* Ba3Th2ZrAs6 (space group C2/m): r2SCAN+rVV10 shifted to the HSE06 gap theoretical excess of the optical onset over the energy gap 0.50 eV, photon energy at which the direct absorption coefficient reaches 10 μm⁻¹ 1.02 eV, coefficient of direct absorption for 589 nm light 34 per μm, ideal solar cell efficiency η (thickness L = 0.5 μm, direct absorption) 3.3 %
* AgAuGa2Te4 (space group I-4): r2SCAN+rVV10 shifted to the HSE06 gap theoretical excess of the optical onset over the energy gap 0.15 eV, photon energy at which the direct absorption coefficient reaches 10 μm⁻¹ 1.89 eV, coefficient of direct absorption for 589 nm light 21 per μm, ideal solar cell efficiency η (thickness L = 0.5 μm, direct absorption) 22.5 %
* CsSrRuCl₆ (space group P312): r2SCAN+rVV10 shifted to the HSE06 gap theoretical excess of the optical onset over the energy gap 0.04 eV, photon energy at which the direct absorption coefficient reaches 10 μm⁻¹ 4.59 eV, coefficient of direct absorption for 589 nm light 0.00 per μm, ideal solar cell efficiency η (thickness L = 0.5 μm, direct absorption) 4.6 %
* K₂MnZr₃S₈ (space group R3m): r2SCAN+rVV10 shifted to the HSE06 gap theoretical excess of the optical onset over the energy gap 0.26 eV, photon energy at which the direct absorption coefficient reaches 10 μm⁻¹ 2.51 eV, coefficient of direct absorption for 589 nm light 1.5 per μm, ideal solar cell efficiency η (thickness L = 0.5 μm, direct absorption) 20.8 %
* BaCaCdP2 (space group Cmc21): r2SCAN+rVV10 shifted to the HSE06 gap theoretical excess of the optical onset over the energy gap 0.29 eV, photon energy at which the direct absorption coefficient reaches 10 μm⁻¹ 2.51 eV, coefficient of direct absorption for 589 nm light 2.4 per μm, ideal solar cell efficiency η (thickness L = 0.5 μm, direct absorption) 21.0 %
* CsHoGeSe₃ (space group P2₁/m): r2SCAN+rVV10 shifted to the HSE06 gap (remark: 4f levels left out) theoretical excess of the optical onset over the energy gap 0.15 eV, photon energy at which the direct absorption coefficient reaches 10 μm⁻¹ 2.31 eV, coefficient of direct absorption for 589 nm light 2.3 per μm, ideal solar cell efficiency η (thickness L = 0.5 μm, direct absorption) 25.1 %
* Cs4La3PuS8 (space group R-3m): r2SCAN+rVV10 shifted to the HSE06 gap theoretical excess of the optical onset over the energy gap 0.33 eV, photon energy at which the direct absorption coefficient reaches 10 μm⁻¹ 4.55 eV, coefficient of direct absorption for 589 nm light 0.00 per μm, ideal solar cell efficiency η (thickness L = 0.5 μm, direct absorption) 5.8 %
* Zr3TeBr7 (space group P3m1): r2SCAN+rVV10 shifted to the HSE06 gap theoretical excess of the optical onset over the energy gap 0.15 eV, photon energy at which the direct absorption coefficient reaches 10 μm⁻¹ 1.65 eV, coefficient of direct absorption for 589 nm light 4.4 per μm, ideal solar cell efficiency η (thickness L = 0.5 μm, direct absorption) 23.3 %
* MnVSb₂O₈ (space group Cmmm): r2SCAN+U shifted to the HSE06 gap theoretical excess of the optical onset over the energy gap 0.19 eV, photon energy at which the direct absorption coefficient reaches 10 μm⁻¹ 4.37 eV, coefficient of direct absorption for 589 nm light 0.00 per μm, ideal solar cell efficiency η (thickness L = 0.5 μm, direct absorption) 8.1 %
* RbMnPuO6 (space group P312): r2SCAN shifted to the HSE06 gap theoretical excess of the optical onset over the energy gap 0.04 eV, photon energy at which the direct absorption coefficient reaches 10 μm⁻¹ 3.14 eV, coefficient of direct absorption for 589 nm light 0.00 per μm, ideal solar cell efficiency η (thickness L = 0.5 μm, direct absorption) 8.6 %
* Ag₃Bi₃TiS₈ (space group R-3m): r2SCAN shifted to the HSE06 gap + SOC theoretical excess of the optical onset over the energy gap 0.00 eV, photon energy at which the direct absorption coefficient reaches 10 μm⁻¹ 1.35 eV, coefficient of direct absorption for 589 nm light 29 per μm, ideal solar cell efficiency η (thickness L = 0.5 μm, direct absorption) 32.8 %
* AgPdCrO₄ (space group Imma): r2SCAN+U shifted to the HSE06 gap theoretical excess of the optical onset over the energy gap 0.04 eV, photon energy at which the direct absorption coefficient reaches 10 μm⁻¹ 1.85 eV, coefficient of direct absorption for 589 nm light 23 per μm, ideal solar cell efficiency η (thickness L = 0.5 μm, direct absorption) 30.0 %
* NaV₂O₄ (space group C2/c): r2SCAN+U shifted to the HSE06 gap theoretical excess of the optical onset over the energy gap 0.01 eV, photon energy at which the direct absorption coefficient reaches 10 μm⁻¹ 1.54 eV, ideal solar cell efficiency η (thickness L = 0.5 μm, direct absorption) 32.3 %
* Tl₃Sc₃USe₈ (space group R-3m): r2SCAN+rVV10 shifted to the HSE06 gap theoretical excess of the optical onset over the energy gap 0.27 eV, photon energy at which the direct absorption coefficient reaches 10 μm⁻¹ 3.07 eV, coefficient of direct absorption for 589 nm light 2.9 per μm, ideal solar cell efficiency η (thickness L = 0.5 μm, direct absorption) 19.4 %
* tetragonal Ba₂YCu₃O₆: r2SCAN shifted to the HSE06 gap theoretical excess of the optical onset over the energy gap 0.62 eV, photon energy at which the direct absorption coefficient reaches 10 μm⁻¹ 3.69 eV, coefficient of direct absorption for 589 nm light 0.00 per μm, ideal solar cell efficiency η (thickness L = 0.5 μm, direct absorption) 3.3 %
* K₂Nb₃Br₉ (space group C2/m): r2SCAN+rVV10 shifted to the HSE06 gap theoretical excess of the optical onset over the energy gap 0.05 eV, photon energy at which the direct absorption coefficient reaches 10 μm⁻¹ 1.53 eV, coefficient of direct absorption for 589 nm light 0.00 per μm, ideal solar cell efficiency η (thickness L = 0.5 μm, direct absorption) 19.3 %
* Sr₃EuRhO₆ (space group R-3c): r2SCAN shifted to the HSE06 gap theoretical excess of the optical onset over the energy gap 0.01 eV, photon energy at which the direct absorption coefficient reaches 10 μm⁻¹ 2.77 eV, coefficient of direct absorption for 589 nm light 0.00 per μm, ideal solar cell efficiency η (thickness L = 0.5 μm, direct absorption) 13.5 %
* CsBiSnBr₆ (space group P312): r2SCAN shifted to the HSE06 gap + SOC theoretical excess of the optical onset over the energy gap 0.21 eV, photon energy at which the direct absorption coefficient reaches 10 μm⁻¹ 3.29 eV, coefficient of direct absorption for 589 nm light 0.00 per μm, ideal solar cell efficiency η (thickness L = 0.5 μm, direct absorption) 7.9 %
* InCr₅S₈ (space group C2/m): r2SCAN shifted to the HSE06 gap theoretical excess of the optical onset over the energy gap 0.59 eV, photon energy at which the direct absorption coefficient reaches 10 μm⁻¹ 2.52 eV, coefficient of direct absorption for 589 nm light 0.00 per μm, ideal solar cell efficiency η (thickness L = 0.5 μm, direct absorption) 11.5 %
* Li4BiMnO6 (space group C2): r2SCAN+U shifted to the HSE06 gap theoretical excess of the optical onset over the energy gap 0.35 eV, photon energy at which the direct absorption coefficient reaches 10 μm⁻¹ 4.24 eV, coefficient of direct absorption for 589 nm light 0.00 per μm, ideal solar cell efficiency η (thickness L = 0.5 μm, direct absorption) 7.3 %
* AuSbSe₂ (space group R-3m): r2SCAN+rVV10 shifted to the HSE06 gap theoretical excess of the optical onset over the energy gap 0.97 eV, photon energy at which the direct absorption coefficient reaches 10 μm⁻¹ 2.05 eV, coefficient of direct absorption for 589 nm light 13 per μm, ideal solar cell efficiency η (thickness L = 0.5 μm, direct absorption) 9.4 %
* AuGaS₂ (space group R-3m): r2SCAN shifted to the HSE06 gap theoretical excess of the optical onset over the energy gap 0.94 eV, photon energy at which the direct absorption coefficient reaches 10 μm⁻¹ 2.99 eV, coefficient of direct absorption for 589 nm light 0.00 per μm, ideal solar cell efficiency η (thickness L = 0.5 μm, direct absorption) 7.4 %
* Ba2CaCu2ZnO6 (space group P4/mmm): r2SCAN shifted to the HSE06 gap theoretical excess of the optical onset over the energy gap 0.37 eV, photon energy at which the direct absorption coefficient reaches 10 μm⁻¹ 2.61 eV, coefficient of direct absorption for 589 nm light 0.00 per μm, ideal solar cell efficiency η (thickness L = 0.5 μm, direct absorption) 9.1 %
* Sr6Si2NH (space group P21/c): r2SCAN+rVV10 shifted to the HSE06 gap theoretical excess of the optical onset over the energy gap 0.05 eV, photon energy at which the direct absorption coefficient reaches 10 μm⁻¹ 1.62 eV, coefficient of direct absorption for 589 nm light 31 per μm, ideal solar cell efficiency η (thickness L = 0.5 μm, direct absorption) 31.8 %
* Cs₃Pu₂Cl₈ (space group P-1): r2SCAN+rVV10 shifted to the HSE06 gap theoretical excess of the optical onset over the energy gap 0.01 eV, coefficient of direct absorption for 589 nm light 0.83 per μm
* 3R-MoSeS (space group R3m): r2SCAN+rVV10 shifted to the HSE06 gap theoretical excess of the optical onset over the energy gap 0.66 eV, photon energy at which the direct absorption coefficient reaches 10 μm⁻¹ 2.04 eV, coefficient of direct absorption for 589 nm light 14 per μm, ideal solar cell efficiency η (thickness L = 0.5 μm, direct absorption) 13.5 %
* NaAsTe₂ (space group C2): r2SCAN+rVV10 shifted to the HSE06 gap theoretical excess of the optical onset over the energy gap 0.31 eV, photon energy at which the direct absorption coefficient reaches 10 μm⁻¹ 1.70 eV, coefficient of direct absorption for 589 nm light 40 per μm, ideal solar cell efficiency η (thickness L = 0.5 μm, direct absorption) 22.6 %
* C14H14CuIN2O2 (space group Pc): r2SCAN+rVV10 shifted to the HSE06 gap theoretical excess of the optical onset over the energy gap 0.02 eV, photon energy at which the direct absorption coefficient reaches 10 μm⁻¹ 1.77 eV, coefficient of direct absorption for 589 nm light 9.3 per μm, ideal solar cell efficiency η (thickness L = 0.5 μm, direct absorption) 28.8 %
* MnFeV4O12 (space group C2): r2SCAN+U shifted to the HSE06 gap theoretical excess of the optical onset over the energy gap 0.14 eV, photon energy at which the direct absorption coefficient reaches 10 μm⁻¹ 2.66 eV, coefficient of direct absorption for 589 nm light 4.7 per μm, ideal solar cell efficiency η (thickness L = 0.5 μm, direct absorption) 21.1 %
* Zn₄MnSe₅ (space group P3m1): r2SCAN shifted to the HSE06 gap theoretical excess of the optical onset over the energy gap 0.41 eV, photon energy at which the direct absorption coefficient reaches 10 μm⁻¹ 3.61 eV, coefficient of direct absorption for 589 nm light 0.00 per μm, ideal solar cell efficiency η (thickness L = 0.5 μm, direct absorption) 8.2 %
* CsNpCl₆ (space group R-3m): r2SCAN+rVV10 shifted to the HSE06 gap theoretical excess of the optical onset over the energy gap 0.73 eV, photon energy at which the direct absorption coefficient reaches 10 μm⁻¹ 3.64 eV, coefficient of direct absorption for 589 nm light 0.00 per μm, ideal solar cell efficiency η (thickness L = 0.5 μm, direct absorption) 3.2 %
* AgCd₃Hf₃F₂₀ (space group P6₃/m): r2SCAN shifted to the HSE06 gap theoretical excess of the optical onset over the energy gap 0.00 eV, photon energy at which the direct absorption coefficient reaches 10 μm⁻¹ 2.85 eV, coefficient of direct absorption for 589 nm light 0.00 per μm, ideal solar cell efficiency η (thickness L = 0.5 μm, direct absorption) 6.3 %